Calculated properties

Crystal	Space group	System	Theory	Result
antiperovskite Fe3RhN	-	-	r²SCAN	convex hull distance ΔE_hull 42 meV atom⁻¹; energy of cohesion 4.98 eV per atom; total density of states (TDOS) at EF 0.61 per eV per atom; band-structure Sommerfeld coefficient γ_band 7.25 mJ/(mol K²); ρ 8.36 g/cm3
tetragonal Co2 Rh1 Sc3	P4/mmm	(110) surface plane, 8.8 Å thick film	PBEsol+DMFT	Sommerfeld coefficient γ 18.456 mJ/(mol K²)